Calculated properties

compound & symmetry & system & theory & remark & surface energy γ [J/m2] \\
\hline
AlAu$_{2}$U(001) & #62 & outermost layer 2 Au, subsurface UAl & r2SCAN meta-GGA & - & 1.23 \\
Cl$_{6}$Mg(011) & #2 & - & r2SCAN meta-GGA & - & 0.09 \\
AsCuSeTe(001) & #11 & - & r2SCAN meta-GGA & - & 0.09 \\
wolframite-type MgWO4 & P2/c & (010) surface & r2SCAN meta-GGA & - & 0.66 \\
Ga$_{2}$N$_{4}$SnZn(110) & #31 & - & r2SCAN meta-GGA & - & 1.55 \\
Al$_{3}$BaSi(001) & #107 & - & r2SCAN meta-GGA & - & 0.72 \\
A15 AuTa$_{3}$(211) & #223 & outermost layer Ta, subsurface TaAu & r2SCAN meta-GGA & - & 2.42 \\
HfBe2 & P6/mmm & (10-11) surface & r2SCAN meta-GGA & - & 2.11 \\
Hf3O3N2 & Cmcm & (100) surface, ending in Hf3O3N2 over Hf3O3N2 & r2SCAN meta-GGA & - & 1.34 \\
BiO$_{4}$P(001) & #62 & - & r2SCAN meta-GGA & - & 0.51 \\
Cs2TlAs & P21/m & (010) surface, 5.0 Å film & DFT (PBEsol) & - & 0.20 \\
BaS$_{4}$Sn$_{3}$(11-1) & #6 & - & r²SCAN+rVV10 & - & 0.43 \\
Ruddlesden-Popper O$_{4}$Sr$_{2}$Ti(110) & #139 & outermost layer half a plane of O, subsurface Sr$_{2}$TiO$_{2}$ & r2SCAN meta-GGA & - & 1.03 \\
BeO(10-11) & #176 & outermost layer BeO, subsurface BeO and BeO & r2SCAN meta-GGA & - & 1.26 \\
CuLa$_{5}$O$_{7}$S$_{5}$Ti$_{2}$(101) & #62 & outermost layer S (out of LaS), subsurface La (out of LaS) and OS & r2SCAN meta-GGA & - & 0.82 \\
CoPd5Ge2Si & Amm2 & (140) surface & r2SCAN meta-GGA & - & 1.41 \\
AgPd$_{2}$(101) & #139 & outermost layer Pd, subsurface Ag & r2SCAN meta-GGA & - & 1.50 \\
Al$_{3}$Ru$_{2}$(01-11) & #164 & - & r2SCAN meta-GGA & - & 1.88 \\
Ni$_{6}$PbY$_{12}$(321) & #204 & non-spin-polarized & DFT (PBEsol) & - & 1.24 \\
Pb$_2$AcNaS$_4$(100) slab & I4/mmm, No. 139 & 14.8 Å film & PET-OMat-S (machine-learned potential) & - & 0.28 \\
GaAl4Sb5 & I-4 & (130) surface & r2SCAN meta-GGA & - & 0.73 \\
CrV$_{5}$(010) & #65 & - & r²SCAN+rVV10 & - & 2.97 \\
GaIrTi$_{6}$(221) & #200 & - & DFT-LDA & - & 2.38 \\
B$_{2}$CeClO$_{4}$(001) & #2 & outermost layer Cl, subsurface Ce & r²SCAN+U & - & 0.28 \\
Mo$_{2}$Ni$_{6}$P$_{3}$(001) & #59 & non-spin-polarized & r2SCAN meta-GGA & - & 1.99 \\
vacancy-ordered double perovskite Rb2ZrCl6 & Fm-3m & (111) surface, 17.5 Å film & BEEF-vdW & doubtful: it includes the strain energy of another functional's geometry & 0.13 \\
B$_{2}$RuY(100) & #62 & outermost layer Ru, subsurface 2 B & r2SCAN meta-GGA & - & 2.24 \\
Ge$_{2}$SSe(100) & #11 & - & r2SCAN meta-GGA & - & 0.14 \\
Co$_{3}$Nb$_{2}$V(10-12) & #194 & - & r2SCAN meta-GGA & - & 2.91 \\
CuSiTi(001) & #62 & outermost layer Ti, subsurface Si & r2SCAN meta-GGA & - & 2.35 \\
AsIn$_{5}$P$_{2}$Sb$_{2}$(100) & #44 & thickness t = 8.7 Å & PET-OMat-S (machine-learned potential) & - & 0.41 \\
GaAsO4 & C2221 & (011) surface, ending in half a plane of O over O & r2SCAN meta-GGA & - & 0.79 \\